Computed values

monoclinic B$_{6}$As$_{5}$Sb in Cm, biaxially strained by +1% in the (001) plane | r²SCAN | hole effective mass (harmonic mean over directions) 0.222 m_0 | E$_{strain}$ 2.691 meV/atom | average in-plane stress (σ$_{xx}$ + σ$_{yy}$)/2 (tensile > 0) 3.000 GPa
trigonal KPbIrH$_{6}$ in P3m1 | rMGGAC | hole effective mass (harmonic mean over directions) 1.824 m_0
trigonal KPbTlBr$_{6}$ in P312 | r2SCAN+rVV10 (remark: doubtful) | hole effective mass (harmonic mean over directions) 2.600 m_0
tetragonal ordered K$_{0.5}$Na$_{0.5}$MgAs in P4mm | HSE06 (remark: doubtful) | hole effective mass (harmonic mean over directions) 0.378 m_0
orthorhombic InSbS$_{3}$ in Cmc2$_{1}$ | MS1 | hole effective mass (harmonic mean over directions) 0.573 m_0
Nb2Co2SiGe in P-4m2 | WC (remark: doubtful) | hole effective mass (harmonic mean over directions) 0.560 m_0
Ba2YNbO6 in Fm-3m, +2.4% biaxial strain in the (001) plane | LDA (remark: doubtful) | hole effective mass (harmonic mean over directions) 1.402 m_0
monoclinic Ba$_{3}$Zn$_{2}$P$_{4}$ in C2/m | HSE06 (remark: doubtful: the gap is so narrow that the bands may be inverted) | hole effective mass (harmonic mean over directions) 0.318 m_0
monoclinic CuNCO in Cm, +3.6% uniaxial deformation along [010], cell otherwise fixed | WC (remark: doubtful) | hole effective mass (harmonic mean over directions) 4.022 m_0
tetragonal BaSr$_{2}$MgAs$_{2}$O in I4mm, in the unit cell of BaSr$_{2}$MgSb$_{2}$O | GGA-PBEsol (remark: doubtful) | hole effective mass (harmonic mean over directions) 0.388 m_0
Li2ScRhO4 in P2/m | WC | hole effective mass (harmonic mean over directions) 1.967 m_0
trigonal PbHg$_{3}$SSe$_{3}$ in P3m1 | GGA-PBEsol | hole effective mass (harmonic mean over directions) 0.301 m_0